Calculated properties

crystal & space group & system & theory & result \\
\hline
L12 ScPd3 & - & - & DFT-r2SCAN & E_hull 0.0 meV/atom; crystal binding energy relative to isolated atoms 4.95 eV atom⁻¹; density of states at the Fermi level 0.59 per eV per atom; Sommerfeld parameter γ from the bare DOS at EF 5.60 mJ/(mol K²); calculated density 9.64 g/cm³ \\
Co3Ga & Fm-3m & - & PBEsol+DMFT & coefficient of the T-linear term in the electronic heat capacity 75.52 mJ/(mol K²) \\
IrMoO5 & Amm2 & at 8 GPa & PBEsol+DMFT & coefficient of the T-linear term in the electronic heat capacity 4.256 mJ/(mol K²) \\
Ba2ZnHfS5 & Cmc21 & - & r2SCAN+rVV10 & entropy of lattice vibrations at 50 K 39.6 J/(mol K); entropy of lattice vibrations at 100 K 109.8 J/(mol K); entropy of lattice vibrations at 200 K 225.0 J/(mol K); entropy of lattice vibrations at 298 K 305.1 J/(mol K); entropy of lattice vibrations at 600 K 456.3 J/(mol K); entropy of lattice vibrations at 1000 K 569.7 J/(mol K) \\
Ti5C4O(001) surface & Immm & 15.2 Å film & PBEsol+DMFT & coefficient of the T-linear term in the electronic heat capacity 7.88 mJ/(mol K²) \\
Ti2RhGe2 & P4/mbm & - & DFT-r2SCAN & E_hull 49 meV/atom; crystal binding energy relative to isolated atoms 5.23 eV atom⁻¹; density of states at the Fermi level 0.52 per eV per atom; Sommerfeld parameter γ from the bare DOS at EF 6.15 mJ/(mol K²); calculated density 7.38 g/cm³ \\
GaAlN2 & P3m1 & - & PET-OMAD-S (machine-learned potential) & S(298.15 K) 55.28 J/(mol K) \\
Th2AsI2 & R-3m & - & r2SCAN+rVV10, harmonic, at constant volume & constant-volume heat capacity at 298 K (r2SCAN, harmonic approximation) 121.0 J/(mol K) \\